When Mg₂Fe₃RhO₈ (R3̄m) is calculated with r2SCAN+U, the magnetic moment per formula unit is 0.00 μB.
When RbMn₂NTe (I4mm) is calculated with r2SCAN, the net magnetic moment is 0.00 μB/formula unit.
We ran r2SCAN+rVV10 on Sr₂MgN₂ (I4/m) and found that its net magnetic moment is 0.00 μB per formula unit.
We ran r2SCAN on Cu₄ZnFeGe₂S₈ (Amm2) and found that its magnetic moment is 0.00 μB/formula unit.
We ran r2SCAN on NaAg₃HfTe₄ (P4̄3m) and found that its net moment is 0.00 μB/formula unit.
We ran r2SCAN on Li2Mn4CdP4 (P-4m2) and found that its magnetic moment is 0.00 μB per formula unit.
We ran vdW-DF-cx on Al2Sb2Te5 (P-3m1) and found that its magnetic moment per formula unit is 0.00 μB.
When Mg₃Al₂N₄ (C2/c) is calculated with r2SCAN, the net moment is 0.00 μB/formula unit.
When Co₆Ga₅Ge (Cmmm) is calculated with r2SCAN (remark: other calculations of this phase find no net moment), the total spin moment per formula unit is 3.20 μB.
We ran r2SCAN+D4 on zirconium tritelluride (ZrTe₃) (P2₁/m) and found that its magnetic moment is 0.00 μB/formula unit.
We ran r2SCAN+U on NaSrTiF₆ (P2₁2₁2₁) and found that its total magnetic moment per formula unit is 1.00 μB.
We ran HSE06+D3 on Er-211 (BaEr₂CuO₅) (Pnma) (remark: in its own antiferromagnetic order; 4f moments left out) and found that its magnetic moment is 0.00 μB/formula unit.
We ran r2SCAN on Hf5Ni2Bi (I4/mcm) and found that its net magnetic moment is 1.03 μB/formula unit.
We ran WC on Ni₃Cd (I4/mmm) (remark: another spin order may be lower) and found that its magnetic moment is 0.98 μB/formula unit.
We ran r2SCAN on AuZrN₂ (P6₃/mmc) (remark: the magnetic order is undecided) and found that its magnetic moment is 0.17 μB per formula unit.
When MgTa2N4 (Cm) is calculated with r2SCAN, the magnetic moment is 0.00 μB/formula unit.